First-principles data

Compound & Symmetry & expt. & Method & Remark & Heat of formation [eV/atom] \\
\hline
Ge3P4 & P-43m, No. 215 & - & LDA & - & 0.0 \\
La2Au6Al & P-3m1, No. 164 & - & r²SCAN & - & -0.7 \\
TaNb3W2Mo6 & Immm & - & SevenNet-0 (machine-learned potential) & - & -0.2 \\
Tb3NS3 & Pnma, No. 62 & - & r²SCAN & - & -2.3 \\
GeV2Se5 & P-1, No. 2 & - & r2SCAN+rVV10 & - & -0.7 \\
SrSnS2 & Cm, No. 8 & - & MS2 & doubtful: it includes the strain energy of another functional's geometry & -1.4 \\
Sr2MgSi2O7 & P21/c & Sr2MgSi2O7 (P-421m): formation enthalpy = -921.74 kcal/mol (298 K) & r²SCAN & - & -3.2 \\
N2S7 & P-1, No. 2 & - & rev-vdW-DF2 & - & 0.2 \\
KLiUBr6 & P-31c, No. 163 & - & r2SCAN+U & - & -1.7 \\
Sc3ZrRu4 & C2/m & - & MACE-MPA-0 (machine-learned potential) & - & -0.6 \\
Ba2Mg6Zn & C2/m, No. 12 & - & r²SCAN & - & 0.0 \\
Mo5C2 & C2/c, No. 15 & - & r²SCAN & - & -0.1 \\
La3LuBiSb3 & Amm2, No. 38 & - & PET-OMat-S (machine-learned potential) & - & -1.1 \\
Ti2Cd & I4/mmm & - & HSE & - & -0.1 \\
Ra2Cu2NpS5 & C2/m, No. 12 & - & r²SCAN & - & -1.7 \\
Ba3Ga4Sn2 & C2/m & - & GGA-PBEsol & - & -0.6 \\
CaNi2In3 & Cmcm, No. 63 & - & r²SCAN & - & -0.3 \\
ScPdAgAl & F-43m, No. 216 & - & r²SCAN & - & -0.6 \\
Gd3Ni5Al19 & Cmcm, No. 63 & - & r²SCAN & - & -0.5 \\
Y3RuIn3Ge2 & P-62m & - & r²SCAN & - & -0.7 \\
SrLaAu & Cmcm & - & r²SCAN & - & -0.5 \\
VFePd6 & P4/mmm & - & r²SCAN & - & -0.2 \\
InCr5Se8 & Cm & - & r²SCAN & - & -0.8 \\
PdPtSi & F-43m, No. 216 & - & revTPSS & - & -0.7 \\
TaFe2C & I4/mmm, No. 139 & - & r²SCAN & - & -0.2 \\
Mg2InOsO6 & R3, No. 146 & - & r²SCAN & - & -2.0 \\
Mg2PbGeP2As2 & C2 & - & LDA & - & -0.2 \\
ordered Rb2Hg1.5Zn1.5GeSe6 & C2/c, No. 15 & - & r²SCAN & - & -0.8 \\
shandite-type Co3InSnS2 & - & - & r²SCAN & - & -0.3 \\
Ta2V3W6 & C2/m, No. 12 & - & r²SCAN & - & -0.1 \\
YPd2Si2 & I4/mmm, No. 139 & - & GGA-PBEsol & - & -1.0 \\
Rb3CmSb2O6 & P-3m1 & - & r²SCAN & - & -2.1 \\